tetragonal Ba5Pd2Bi (I4/mcm); r2SCAN; magnetic polarization J 0.014 T; spin polarization ratio at the Fermi level 5 %
triclinic Ac2CoPuO8 (P-1); r²SCAN+U; magnetic polarization J 0.19 T